Computed values

Calculations on Sr2MgNi3As4 (space group P-4m2) with r²SCAN yield an interband ε2 (3 eV) of 10 and an interband ε2 (5 eV) of 7.7.
With r²SCAN, we obtain for HfTi5N6 (space group C2/m) an interband ε2 (3 eV) of 1.7 and an interband ε2 (5 eV) of 6.2.
With r²SCAN, we obtain for MgAg8Sn2 (space group Immm) an interband ε2 (0.5 eV) of 102, an interband ε2 (0.75 eV) of 66, an interband ε2 (1 eV) of 46, an interband ε2 (1.25 eV) of 30, an interband ε2 (1.5 eV) of 17 and an interband ε2 (2 eV) of 9.3.
With r²SCAN, we obtain for NbAuZnGa (space group Pmmm) an interband ε2 (3 eV) of 14 and an interband ε2 (5 eV) of 12.
With r2SCAN+rVV10, we obtain for Ba2Ga (space group I4/mmm) an interband ε2 (3 eV) of 5.2 and an interband ε2 (5 eV) of 2.6.
With r²SCAN, we obtain for TiRhIrIn (space group F-43m) an interband ε2 (3 eV) of 29 and an interband ε2 (5 eV) of 9.0.
With r2SCAN+rVV10, we obtain for Cs2Hg2SnI4 (space group I4/mmm) an interband ε2 (3 eV) of 5.5 and an interband ε2 (5 eV) of 3.8.
Calculations on Pa3Pd2Si4 (space group C2/m) with r²SCAN yield an interband ε2 (3 eV) of 11 and an interband ε2 (5 eV) of 12.
With r²SCAN, we obtain for NbV2Co9 (space group P4/mmm) an interband ε2 (3 eV) of 30 and an interband ε2 (5 eV) of 6.7.
With r²SCAN, we obtain for Na2CdSn (space group P6_3/mmc) an interband ε2 (3 eV) of 17 and an interband ε2 (5 eV) of 4.7.
Calculations on Ir2Zn3Al8 (space group Cmmm) with r²SCAN yield an interband ε2 (3 eV) of 15 and an interband ε2 (5 eV) of 9.9.
With r²SCAN, we obtain for Ag2Ga2Bi (space group I4/mmm) an interband ε2 (3 eV) of 9.2 and an interband ε2 (5 eV) of 3.4.
With r²SCAN, we obtain for Y4Pd3Au (space group Pmm2) an interband ε2 (3 eV) of 7.2 and an interband ε2 (5 eV) of 6.4.
With r²SCAN, we obtain for Sc6MoSb2 (space group P-62m) an interband ε2 (3 eV) of 15 and an interband ε2 (5 eV) of 7.2.
With r²SCAN, we obtain for Mg5HfRh6 (space group Cmmm) an interband ε2 (0.5 eV) of 61, an interband ε2 (0.75 eV) of 38, an interband ε2 (1 eV) of 21, an interband ε2 (1.25 eV) of 13, an interband ε2 (1.5 eV) of 14 and an interband ε2 (2 eV) of 16.
With r²SCAN, we obtain for Ni3Rh (space group C2/m) an interband ε2 (0.5 eV) of 100, an interband ε2 (0.75 eV) of 63, an interband ε2 (1 eV) of 51, an interband ε2 (1.25 eV) of 45, an interband ε2 (1.5 eV) of 38 and an interband ε2 (2 eV) of 27.